Simulation summary

## wurtzite GaSb in P6_3mc
DFT (PBE) results
unit cell volume: 120.1 Å³
number of atoms in the cell: 4
volume per atom: 30.03 Å³

## scheelite-type CaSeO4
optB86b-vdW results
unit cell volume (Z = 4): 299.0 Å³

## Nb2Pt3Sn2Sb in Imm2
DFT (r2SCAN) results
unit cell volume (16 atoms): 360.2 Å³
volume per atom: 22.51 Å³

## Cu3FeSi4 in R3
DFT (PBE) results
unit cell volume (hexagonal axes): 299.4 Å³
number of atoms in the cell: 24
volume per atom: 12.48 Å³

## sphalerite-type CdSe
HSEsol results
unit cell volume (Z = 4): 223.7 Å³

## TiFeCo2 in Fm-3m
DFT (r2SCAN) results
unit cell volume (Z = 4): 197.4 Å³
volume per atom: 12.34 Å³

## CoPt8 in I4/mmm
CHGNet 0.3.0 (machine-learned potential) results
unit cell volume: 274.5 Å³
number of atoms in the cell: 18

## Pd3In in Pm-3m
AM05 results
unit cell volume: 62.83 Å³
number of atoms in the cell: 4
volume per atom: 15.71 Å³

## Sc4Zr11GeS30 in C2/m
DFT (r2SCAN) results
unit cell volume: 2142 Å³
number of atoms in the cell: 92
volume per atom: 23.28 Å³

## RbBF4 in F-43m
DFT (PBE) results
unit cell volume: 488.2 Å³
number of atoms in the cell: 24

## Li3InO3 in R-3
r²SCAN+rVV10 results
unit cell volume (hexagonal axes, Z = 6): 417.9 Å³

## K2WF4Cl2 in P4/mmm
DFT (LDA) results
unit cell volume: 165.7 Å³
number of atoms in the cell: 9
volume per atom: 18.41 Å³

## In3P2As in C222_1
PET-OMat-S (machine-learned potential) results
unit cell volume: 659.2 Å³
number of atoms in the cell: 24
volume per atom: 27.47 Å³

## CdAgBi in P6_3mc
PET-OMAD-S (machine-learned potential) results
unit cell volume (Z = 2): 148.2 Å³
volume per atom: 24.70 Å³

## Ga4Sb3As in P3m1
N12 results
unit cell volume: 216.8 Å³
number of formula units Z: 1

## Sn2Ge3C in Imm2
DFT (PBEsol) results
unit cell volume (12 atoms): 262.7 Å³
volume per atom: 21.90 Å³